{"compound": "inverse Heusler Mn2CoGe", "space_group": "F-43m", "system": "Sb substituting for Ge, 1 in 8", "method": "r²SCAN", "remark": "doubtful: the run may have ended in a false, metastable or unconverged electronic or spin state", "density of states within about 0.4 eV of the Fermi level [states/eV per atom]": 0.624, "spin polarisation near the Fermi level [%]": -19.59, "net spin moment of the cell [μB]": 38.23, "largest spin moment on one atom [μB]": 3.702}
{"compound": "AgLaPt2Al2", "space_group": "P-3m1", "method": "optB88-vdW", "density of states within about 0.4 eV of the Fermi level [states/eV per atom]": 0.482}